Q: What does r²SCAN give for GdSSn (space group P4/nmm, no. 129)?
A: The unit cell volume is 173.3 Å³ and the number of formula units Z is 2.

Q: What does r²SCAN give for Mg2Zn2TeS3 (space group Cm)?
A: The volume of the conventional unit cell is 372.0 Å³ and the number of formula units Z is 2.

Task: estimate the PBEsol result for Ag2Li2SrP2 (space group R-3m).
Answer: unit cell volume (hexagonal axes) 377.3 Å³ and number of formula units Z 3

Q: What does r2SCAN+D3(BJ) give for LuZrSi2 (space group Amm2)?
A: The cell volume V (8 atoms) is 146.6 Å³ and the volume per atom is 18.32 Å³.

Q: What does PBEsol give for La₂MgN₃ (space group Immm, no. 71)?
A: The unit cell volume is 187.4 Å³, the number of atoms in the cell is 12 and the volume per atom is 15.62 Å³.

Q: What does r²SCAN give for CuF₄Na₂ (space group P2₁/c, no. 14)?
A: The unit-cell volume is 168.1 Å³, the number of formula units Z is 2 and the volume per atom is 12.01 Å³.

Task: estimate the MACE-MPA-0 (machine-learned potential) result for NdNi2Al5 (space group Immm).
Answer: unit cell volume (Z = 2) 269.8 Å³

Task: estimate the rev-vdW-DF2 result for CaCl₆Pd (space group R3̄m, no. 166).
Answer: conventional cell volume (hexagonal axes) 682.7 Å³ and number of atoms in the cell 24